Computed values

When cubic La<sub>12</sub>Ni<sub>6</sub>Bi [Im-3] is calculated with r²SCAN, the unscreened plasma energy of free electrons is 1.96 eV, the lowest plasmon is 10.74 eV, the plasmonic quality −ε1/ε2 at 633 nm is 0.16, the sunlight absorbed by an opaque piece is 40 %, the daylight through a 10 nm film is 29 % and the mean interband ε2 from 800 to 2500 nm is 43.
When monoclinic Mg<sub>2</sub>Ag<sub>5</sub>Ga<sub>5</sub> [C2/m] is calculated with r²SCAN, the unscreened plasma energy of free electrons is 6.94 eV, the least unscreened plasma energy over polarisations is 6.38 eV, the lowest plasmon is 11.68 eV, the plasmonic quality −ε1/ε2 at 633 nm is 1.1, the sunlight absorbed by an opaque piece is 19 % and the daylight through a 10 nm film is 19 %.
When tetragonal YTiGe [I4/mmm] is calculated with r²SCAN, the unscreened plasma energy of free electrons is 2.62 eV, the least unscreened plasma energy over polarisations is 1.84 eV, the lowest plasmon is 15.50 eV, the sunlight absorbed by an opaque piece is 53 %, the daylight through a 10 nm film is 26 % and the width of hyperbolic range is 0.00 eV.
We ran r²SCAN on tetragonal Cu<sub>3</sub>Ag [P4/mmm] and found that its unscreened plasma energy of free electrons is 8.66 eV, its least unscreened plasma energy over polarisations is 8.48 eV, its plasmonic quality −ε1/ε2 at 633 nm is 1.9, its sunlight absorbed by an opaque piece is 18 %, its daylight through a 10 nm film is 43 % and its width of hyperbolic range is 0.00 eV.
When YVMnSi2 [I-4m2] is calculated with r²SCAN, the unscreened plasma energy of free electrons is 2.26 eV, the least unscreened plasma energy over polarisations is 2.20 eV, the lowest plasmon is 16.90 eV, the sunlight absorbed by an opaque piece is 50 %, the daylight through a 10 nm film is 22 % and the width of hyperbolic range is 0.00 eV.
When tetragonal MoNi<sub>2</sub>Rh [I-4m2] is calculated with r²SCAN, the unscreened plasma energy of free electrons is 4.83 eV, the least unscreened plasma energy over polarisations is 4.20 eV, the lowest plasmon is 9.49 eV, the sunlight absorbed by an opaque piece is 35 %, the daylight through a 10 nm film is 8 % and the width of hyperbolic range is 0.00 eV.
We ran r²SCAN on tetragonal Np<sub>2</sub>Co<sub>2</sub>In [P4/mbm] and found that its unscreened plasma energy of free electrons is 2.87 eV, its least unscreened plasma energy over polarisations is 2.77 eV, its lowest plasmon is 13.76 eV, its plasmonic quality −ε1/ε2 at 633 nm is 0.09, its sunlight absorbed by an opaque piece is 40 % and its daylight through a 10 nm film is 22 %.
When orthorhombic Li<sub>7</sub>Sn<sub>2</sub> [Cmmm] is calculated with r²SCAN, the unscreened plasma energy of free electrons is 2.49 eV, the least unscreened plasma energy over polarisations is 1.24 eV, the lowest plasmon is 11.79 eV, the sunlight absorbed by an opaque piece is 52 %, the daylight through a 10 nm film is 23 % and the width of hyperbolic range is 0.38 eV.
When CaCoP [P213] is calculated with r²SCAN, the unscreened plasma energy of free electrons is 2.25 eV, the lowest plasmon is 7.29 eV, the plasmonic quality −ε1/ε2 at 633 nm is 0.10, the sunlight absorbed by an opaque piece is 44 %, the daylight through a 10 nm film is 30 % and the mean interband ε2 from 800 to 2500 nm is 37.
We ran r²SCAN on Ag3InGa2 [Pmmn] and found that its unscreened plasma energy of free electrons is 6.87 eV, its least unscreened plasma energy over polarisations is 6.28 eV, its lowest plasmon is 10.81 eV, its plasmonic quality −ε1/ε2 at 633 nm is 0.73, its sunlight absorbed by an opaque piece is 23 % and its daylight through a 10 nm film is 16 %.
We ran r²SCAN on orthorhombic WMoC<sub>2</sub> [Imm2] and found that its unscreened plasma energy of free electrons is 1.66 eV, its least unscreened plasma energy over polarisations is 1.08 eV, its sunlight absorbed by an opaque piece is 50 %, its daylight through a 10 nm film is 23 %, its width of hyperbolic range is 0.00 eV and its mean interband ε2 from 800 to 2500 nm is 20.
When tetragonal HfMnNi<sub>6</sub> [P4/mmm] is calculated with r²SCAN, the unscreened plasma energy of free electrons is 3.63 eV, the least unscreened plasma energy over polarisations is 2.55 eV, the lowest plasmon is 15.11 eV, the sunlight absorbed by an opaque piece is 40 %, the daylight through a 10 nm film is 14 % and the width of hyperbolic range is 0.00 eV.